Simulation summary

Hf<sub>3</sub>Zn<sub>2</sub>Al<sub>4</sub> (C2/m, no. 12); r2SCAN meta-GGA; occupation n_5d per Hf atom: 3.4; barycentre of the filled part of the Hf 5d band referenced to the Fermi energy: -2.43 eV; occupation n_3d per Zn atom: 9.9; barycentre of the filled part of the Zn 3d band referenced to the Fermi energy: -7.90 eV; occupation n_3p per Al atom: 2.5; barycentre of the filled part of the Al 3p band referenced to the Fermi energy: -3.57 eV
KF<sub>4</sub> (P4/mbm, no. 127); r2SCAN meta-GGA; ΔE<sub>hull</sub>: 75 meV per atom; atomisation energy per atom: 2.06 eV/atom; mass density: 2.33 g/cm^3